First-principles data

According to r2SCAN+U, monoclinic LaCrSbO6 (Cc) has a vibrational free energy at 50 K of 69 meV/atom, a vibrational free energy at 100 K of 67 meV/atom, a vibrational free energy at 200 K of 58 meV/atom, a vibrational free energy at 298 K of 42 meV/atom, a vibrational free energy at 600 K of -44 meV/atom and a vibrational free energy at 1000 K of -212 meV/atom.

At the DFT-r2SCAN level, Li2ReF6 (P42/mnm) shows an EFG tensor eigenvalue Vzz for Li of -0.03 ×10²¹ V/m², an EFG asymmetry (Li) of 0.41, an absolute value of the nuclear quadrupole coupling constant of lithium of 0.029 MHz, a highest pure quadrupole resonance frequency of lithium of 0.015 MHz, an EFG tensor eigenvalue Vzz for Re of 7.88 ×10²¹ V/m² and an EFG asymmetry (Re) of 0.80.

According to HSEsol, cubic CaIn3 (Pm-3m) has a Hill-averaged Poisson ratio of 0.261, a polycrystalline longitudinal sound velocity of 3.484 km/s, a transverse sound velocity vt of the polycrystalline aggregate of 1.981 km/s and a Debye characteristic temperature from elastic data of 224.6 K.

At the r2SCAN+U level, monoclinic Ca2MnO3(PO4) (Cm) shows a 3d orbital population per Mn atom (occupied states) of 4.8, a barycentre of the filled part of the Mn 3d band referenced to the valence band edge Ev of -4.27 eV, a 3p orbital population per P atom (occupied states) of 1.0, a barycentre of the filled part of the P 3p band referenced to the valence band edge Ev of -5.15 eV, a 2p orbital population per O atom (occupied states) of 5.0 and a barycentre of the filled part of the O 2p band referenced to the valence band edge Ev of -2.81 eV.

At the r2SCAN+rVV10 level, In4AtBr3 (Cmmm) shows a shortest In–Br bond length of 3.23 Å and a shortest In–At bond length of 3.43 Å.

At the r2SCAN+rVV10 level, orthorhombic BaAu2SbSe4 (I222) shows a net spin moment with SOC of 0.22 μB per formula unit.

According to DFT-HSE06, Nb3W (Pm-3n) (+2.25% shear strain between [001] and [110]) has a lowest optical phonon frequency at Γ (imaginary shown as negative) of 83.20 cm^-1.

At the DFT-r2SCAN level, monoclinic NaLaSiS4 (P21) shows an absolute value of the nuclear quadrupole coupling constant of lanthanum of 34.4 MHz, a highest pure quadrupole resonance frequency of lanthanum of 7.01 MHz, an EFG tensor eigenvalue Vzz for Si of -1.19 ×10²¹ V/m² and an EFG asymmetry (Si) of 0.35.

At the r2SCAN+U level, Sr2CoInO5 (Cmc21) shows an average Sr Bader charge of 1.59 e, an average Co Bader charge of 1.59 e, an average In Bader charge of 1.85 e and an average O Bader charge of -1.33 e.

According to DFT-r2SCAN, rhombohedral Sc4RhPdGa2 (R-3m) (remark: metallic, and in good metals electrons carry most of the heat) has a bulk modulus divided by modulus of rigidity of 2.76, a longitudinal sound velocity of 5.15 km/s, a transverse acoustic velocity of 2.55 km/s, an average acoustic velocity of 2.86 km/s, a characteristic Debye temperature Θ of 325 K and a theoretical minimum κL of 0.83 W/(m K).

At the WC level, orthorhombic VRuCoSi3 (Pmm2) shows a calculated band gap Eg of 0.00 eV.

At the DFT-r2SCAN level, hexagonal Sc4MgSnC2 (P-6m2) shows a D(EF) of 0.37 per eV per atom.

According to DFT-r2SCAN, orthorhombic YCo2Ge4 (Pnma) has a D(EF) of 0.29 per eV per atom.

According to r2SCAN+U, rhombohedral LiMoO2 (R-3m) has an EFG tensor eigenvalue Vzz for Li of 0.083 ×10²¹ V/m², an EFG asymmetry (Li) of 0.05, an absolute value of the nuclear quadrupole coupling constant of lithium of 0.080 MHz, a highest pure quadrupole resonance frequency of lithium of 0.040 MHz, an EFG tensor eigenvalue Vzz for Mo of 0.99 ×10²¹ V/m² and an EFG asymmetry (Mo) of 0.49.

At the DFT-r2SCAN level, La3GdZr4O14 (R-3m) shows an on-site magnetic moment m_Gd of 6.85 μ_B.

At the PBEsol+DMFT at 600 K with a fixed double counting level, ScNb3Fe8 (P3m1) (double counting: fixed, bands: pbesol, kelvin: 600) shows a relative DMFT spectral weight of the magnetic ions at the poorer gap edge (taken as 0 for no gap or a gap set by a wide band) of 0.00 %.